Calculations on rhombohedral Pb4SnS3Te2 (space group R3m) with rev-vdW-DF2 yield a cell volume (hexagonal axes, 30 atoms) of 872.0 Å³ and a volume per atom of 29.07 Å³.
With GGA-PBEsol, we obtain for rhombohedral HgWF6 (space group R-3m) a cell volume (hexagonal axes) of 520.4 Å³ and a number of formula units Z of 3.
With r²SCAN, we obtain for monoclinic MgZn2C3N6 (space group C2/m) a cell volume (24 atoms) of 256.3 Å³.
With r²SCAN, we obtain for tetragonal Mn3Rh4Ge (space group I4/mmm) a cell volume (Z = 2) of 221.4 Å³.